Formula  Symmetry  Case  Method  Remark  Result
SnCu2BeSe2S2  C2, #5  -  r2SCAN-L  -  volume 20.1 A^3/atom
Co2LaGe2  I4/mmm, #139  -  DFT (r2SCAN)  without LO-TO splitting  highest-frequency Γ mode without LO–TO splitting 283 cm^-1
ZnAs2  P21/c, #14  -  HSE06 + SOC  -  undoped conductivity σ divided by scattering time τ at 600 K 0.00063 ×10¹⁸ per Ω m s; undoped conductivity σ divided by scattering time τ at 900 K 0.022 ×10¹⁸ per Ω m s
MnGeS3  P21/c, #14  at 300 K  r2SCAN+rVV10  -  median mean free path (MFP) of heat-conducting phonons 34 nm; median velocity of the phonons responsible for heat conduction 1.9 km/s; median phonon lifetime (heat-carrying modes) 11 ps
VGaSe3  Pnma, #62  -  DFT (r2SCAN)  -  dNN(Ga–Se) 2.40 Å; dNN(V–Se) 2.56 Å
BaAuIn2  Cmcm  -  DFT (r2SCAN)  -  wavelength of the dip in reflectivity 460 nm; reflectance at the dip minimum 53 %
ZnCa2Sb2  Cmc21, #36  -  r2SCAN+rVV10  -  electron mass parallel to the a-axis 0.13 m0; me*[001] 0.75 m0; me*[010] 0.98 m0
BiCoNb3  P21/m, #11  -  PET-OMat-S (machine-learned potential)  -  B0 125 GPa
GaAl5Te6  Cm, #8  -  rVV10  -  volume 31.9 A^3/atom
PuCdNaCl6  P-31c, #163  -  r2SCAN+rVV10  -  absolute value of the spin moment μS at the Pu site (SOC included) 4.55 μ_B; net spin moment with SOC 4.86 μB per formula unit
Pt2S3  R-3m, #166  -  r2SCAN+rVV10  -  interband ε2 at 0.5 eV 4.9; interband ε2 at 0.75 eV 18; interband ε2 at 1 eV 23; interband ε2 at 1.25 eV 29; interband ε2 at 1.5 eV 22; interband ε2 at 2 eV 19
CdLa2N  Cmcm, #63  -  DFT (r2SCAN)  -  theoretical energy gap 0.00 eV
PtP2O6  Pmna, #53  C(O) defect, site 4g at 0.25 0.35 0.25  hybrid DFT (HSE06)  further charges may be stable  charge-state transition level (-/0) referenced to the VBM 2.04 eV; charge-state transition level (-/0) under the CBM 2.35 eV; charge-state transition level (2-/-) referenced to the VBM 3.77 eV; charge-state transition level (2-/-) under the CBM 0.62 eV
TiSnO3  I4/m  -  r2SCAN+rVV10  -  basal-plane hole effective mass 0.69 m0; m*h,∥c 1.8 m0
ordered HfGe0.75Sn0.25  Cmm2, #35  -  LAK  -  589 nm reflectivity 47.55 %; optical constant n at 589 nm 3.330; extinction coefficient κ (λ = 589 nm) 2.578; optical constant n at 193 nm 1.740; extinction coefficient κ (λ = 193 nm) 2.582
Au3Pt2Pd4  C2/m, #12  -  DFT (r2SCAN)  -  interband ε2 at 0.5 eV 115; interband ε2 at 0.75 eV 79; interband ε2 at 1 eV 49; interband ε2 at 1.25 eV 35; interband ε2 at 1.5 eV 27; interband ε2 at 2 eV 18